Simulation summary

crystal	space group	functional	computed E_g (direct) [eV]
ordered HgSn0.5Ge0.5P2	I-4	evGW@r2SCAN	0.504